We ran r2SCAN meta-GGA on hexagonal Ta$_{2}$WC$_{3}$ (P$\bar{6}$m2) and found that its unit cell volume (12 atoms) is 130.8 Å³.
We ran MS0 on orthorhombic AgCu$_{2}$Al$_{4}$ (Cmmm) and found that its unit cell volume is 211.5 Å³ and its number of formula units Z is 2.
We ran r2SCAN meta-GGA on orthorhombic Zr$_{5}$Ge$_{3}$Te (Aea2) and found that its unit cell volume (Z = 4) is 739.1 Å³.
We ran r2SCAN meta-GGA on orthorhombic lithium aluminum hexafluoride (Pna2$_{1}$) and found that its unit cell volume (Z = 4) is 374.8 Å³.
We ran r2SCAN meta-GGA on cubic RuCu$_{2}$Al (Fm$\bar{3}$m) and found that its unit cell volume is 202.6 Å³ and its number of formula units Z is 4.
When δ-Pd$_{2}$Al$_{3}$ is calculated with MEAM (force field), the unit cell volume (Z = 1) is 74.22 Å³.
We ran r2SCAN meta-GGA on monoclinic EuBe$_{3}$Al$_{2}$O$_{7}$ (Cm) and found that its unit cell volume (26 atoms) is 243.6 Å³.
We ran r2SCAN meta-GGA on monoclinic MgZnSn$_{2}$P$_{4}$O$_{16}$ (C2/m) and found that its unit cell volume is 549.3 Å³ and its number of formula units Z is 2.